Calculated properties

crystal  space group  case  functional  remark  result
Sc6Cu4AlIn  #139  -  PBEsol  without LO-TO splitting  highest-frequency Γ mode without LO–TO splitting 273 cm^-1
RhAsSe  #29  -  r2SCAN  -  occupation n_4d per Rh atom 8.2; VBM-referenced center of mass of the occupied Rh 4d partial DOS -2.45 eV; occupation n_4s per As atom 1.7; VBM-referenced center of mass of the occupied As 4s partial DOS -10.72 eV; occupation n_4p per As atom 3.2; VBM-referenced center of mass of the occupied As 4p partial DOS -3.33 eV
TaPt2  #71  (0 0 1) surface, 12.7 Å film  MVS  -  N(E) within ~0.2 eV of EF 0.823 states/eV per atom
Sr2AuP  #11  -  r2SCAN+rVV10  -  elastic constant C44 41.0 GPa; elastic constant C55 24.7 GPa; elastic constant C66 26.9 GPa; elastic constant C15 9.6 GPa; elastic constant C25 -4.9 GPa; elastic constant C35 -9.0 GPa
Nb4VRu  #123  (1 0 1) surface, 9.0 Å film  PBEsol  -  electron work function 3.6 eV
Ti2CCl2–monolayer PtSe2 interface  -  -  r2SCAN+rVV10  -  unrelaxed work of separation W_sep 0.241 J m⁻²; equilibrium interlayer distance deq 3.44 Å; contact work function 4.64 eV; vacuum-level shift ΔE_vac upon sheet adsorption 0.126 eV
BaCdSbF  P4/nmm  -  r2SCAN+rVV10  -  magnetic moment 0.0 μB per atom
half-Heusler ScAuSn  #216  -  r2SCAN  -  rate of change of the top mode's frequency with pressure 4.2 cm-1/GPa; mode gamma of the highest-energy phonon 2.05; lowest mode Grüneisen parameter γi, excluding modes below 50 cm-1 1.9; incompressibility 101 GPa
Zr3O3N2  #8  at 300 K  r2SCAN  -  phononic part of the thermal conductivity for heat flow along the crystallographic a axis 11 W/mK; κL,b 14 W/mK; phonon thermal conductivity parallel to c 15 W/mK
AgBrF3  #1  -  r2SCAN+rVV10 shifted to the HSE06 gap  -  theoretical energy difference ΔE (absorption onset minus band gap) 0.02 eV; photon energy at which the direct absorption coefficient reaches 10 μm⁻¹ 1.84 eV; photovoltaic efficiency limit of a 0.5 μm film from direct optical transitions 26.3 %
NaLiCeBr6  #163  -  r2SCAN+SOC  -  r²SCAN energy gap with spin-orbit interaction 1.29 eV
EuIn4  #12  -  HSE06  -  N(E) within ~0.2 eV of EF 0.321 states/eV per atom; spin polarisation near the Fermi level 5.03 %; largest local spin magnetic moment μ_spin 7.018 μ_B